1. Al₃V₃Ti₂ (space group Pmmm): DFT-r2SCAN (ρλ)_max (worst transport axis) 49.2 ×10⁻¹⁶ Ω m²
2. Al₅Sc₄La₆BO₂₄ (space group I4̄c2): r²SCAN+U, at the ground state's structure estimated energy of the trivalent cerium 5d state below the bottom of the conduction band 0.38 eV
3. cubic LiGa(100) contact on orthorhombic BiCuS₂(001): r²SCAN+rVV10 with HSE06 band edges (remark: this method failed a lab check: a barrier's change between two metals on one substrate) Schottky barrier Φn 0.105 eV, Schottky barrier Φp 1.10 eV
4. Sn₆Fe₆Sc(0001) surface (space group P6/mmm), outermost layer 2 Sn, subsurface Sn: DFT-r2SCAN workfunction 4.57 eV
5. B2 MoW: DFT-r2SCAN volume per atom 15.8 Å³ per atom
6. ULiI₄Cl₂ (space group C2): r²SCAN+rVV10 principal component of the electric field gradient at the lithium site 0.073 ×10²¹ V/m², asymmetry parameter of the electric field gradient at Li 0.12, unsigned quadrupole coupling constant (QCC) of Li 0.070 MHz, highest nuclear quadrupole resonance frequency of lithium 0.035 MHz, principal component of the electric field gradient at the chlorine site -3.24 ×10²¹ V/m², asymmetry parameter of the electric field gradient at Cl 0.85
7. Pd₂La₂PAsO₂ (space group P4mm): DFT-r2SCAN density of states within about 0.4 eV of the Fermi energy 0.375 states/eV per atom
8. LiErP4O12 (space group C2/c), at 300 K: DFT-r2SCAN κL 2.7 W/m·K, lattice thermal conductivity κ_pure of isotopically pure material 2.7 W/m·K, lattice contribution to the thermal conductivity with 100 nm grains 2.0 W/m·K, thermal diffusivity due to phonons 1.2 mm²/s, constant-volume heat capacity 2.14 MJ/(m³ K), heat-capacity-weighted anharmonic phonon linewidth as a percentage of frequency 1.8
9. GaNi₃Mg₂ (space group P6₃/mmc): DFT-r2SCAN 11 component of the elastic stiffness tensor in Voigt notation 223 GPa, 12 component of the elastic stiffness tensor in Voigt notation 71.4 GPa, 13 component of the elastic stiffness tensor in Voigt notation 76.8 GPa, 33 component of the elastic stiffness tensor in Voigt notation 237 GPa, 44 component of the elastic stiffness tensor in Voigt notation 53.0 GPa
10. Cd(0001) deposited on SiO₂(0001) (quartz structure): r²SCAN+rVV10 (remark: this method failed a lab check: a work of adhesion's change between two substrates) ideal work of separation 0.26 J/m2, adhesion energy Wad (capped at twice the metal's surface energy) 0.26 J/m2, Young–Dupré contact angle 115 degrees
11. Si₃Te₄ (space group R3̄m): r²SCAN+rVV10 (remark: doubtful) density of states within about 0.2 eV of the Fermi energy 0.452 states/eV per atom
12. spinel CuRh2S4 (space group Fd-3m): DFT-r2SCAN frequency-pressure slope of the highest phonon mode 5.6 cm-1/GPa, mode Grüneisen parameter of the highest-frequency phonon 1.71, lowest mode Grüneisen constant from 50 cm-1 upwards 0.0, incompressibility 120 GPa